Ag2ZnSiSe3S (Pmn21) by r²SCAN => volume of the unit cell (16 atoms) 372.8 Å³
tetragonal GaMn₃ (I4/mmm) by r²SCAN => unit cell volume (Z = 2) 115.2 Å³
KRbCo2F6 (Fm-3m) by PET-OMat-S (machine-learned potential) => cell volume 572.9 Å³, number of formula units Z 4, volume per atom 14.32 Å³
orthorhombic WNbSi₄ (Cmmm) by GGA-PBE => conventional cell volume 170.9 Å³, number of formula units Z 2, volume per atom 14.25 Å³
PrAs (Fm-3m) by revPBE => cell volume 230.1 Å³, number of atoms in the cell 8, volume per atom 28.76 Å³
tetragonal Zr₂Pb₃Se₇ (I4/mmm) by GGA-PBE => unit cell volume 696.4 Å³, number of formula units Z 2
rhombohedral AlBiO₃ (R3̄c) by MACE-MPA-0 (machine-learned potential) => cell volume (hexagonal axes, 30 atoms) 335.1 Å³
orthorhombic AlZn₂Y₂ (Immm) by GGA-PBE => unit cell volume 216.9 Å³, number of atoms in the cell 10, volume per atom 21.69 Å³
cubic TaTi₃C₄ (Pm3̄m) by r²SCAN => unit cell volume 83.20 Å³, number of atoms in the cell 8
rhombohedral InK₃F₄ (R3m) by GGA-PBEsol => unit-cell volume (hexagonal axes, Z = 3) 466.9 Å³
monoclinic ordered MoS₀.₅Se₁.₅ (Pm) by r2SCAN+rVV10 => unit-cell volume (6 atoms) 124.0 Å³
triclinic Sn₂GeF₆ (P1̄) by r²SCAN => volume of the conventional unit cell (18 atoms) 319.3 Å³, volume per atom 17.74 Å³
hexagonal Co₆Ge₄C (P6₃/mmc) by GGA-PBE => conventional cell volume 274.1 Å³, number of atoms in the cell 22, volume per atom 12.46 Å³
tetragonal AuCu₁₅P₁₆N₃₂ (I4̄) by r²SCAN => volume of the unit cell (128 atoms) 1239 Å³, volume per atom 9.680 Å³
Cs2CdBr4 (P21/c) by r2SCAN+rVV10 => unit cell volume (Z = 4) 1098 Å³
monoclinic Bi₄AlIn₃ (Pm) by GGA-PBEsol => cell volume V 290.6 Å³, number of formula units Z 1
cubic SiCl₄ (I4̄3m) by LDA => volume of the unit cell 289.2 Å³, number of atoms in the cell 10
hexagonal SnCuSr (P6₃/mmc) by MS0 => cell volume V 161.8 Å³, number of formula units Z 2, volume per atom 26.96 Å³
rhombohedral Cd₃Pb₂S₃Se₂ (R3m) by GGA-PBEsol => unit cell volume (hexagonal axes, Z = 3) 891.3 Å³, volume per atom 29.71 Å³
trigonal Al₅CuIrTi (P3m1) by GGA-PBEsol => unit cell volume (8 atoms) 122.1 Å³, volume per atom 15.26 Å³
hexagonal Gd₅Si₃ (P6₃/mcm) by GGA-PBE => volume of the conventional unit cell (Z = 2) 408.3 Å³
tetragonal IrCaGe₂Si (I4mm) by r²SCAN => volume of the unit cell (10 atoms) 187.4 Å³
hexagonal SnZrHfN (P6̄m2) by r²SCAN => cell volume (Z = 2) 135.8 Å³
triclinic SnCrF₇ (P1̄) by r2SCAN+U+rVV10 => unit cell volume 210.4 Å³, number of atoms in the cell 18, volume per atom 11.69 Å³